Computed values

Crystal & Space group & Case & Functional & Electronic DOS in a window of about ±0.2 eV centered on the Fermi energy [states/eV per atom] \\
\hline
SnSi$_{7}$ & R3m & fixed GeSi$_{7}$ cell & GGA-PBE & 0.067 \\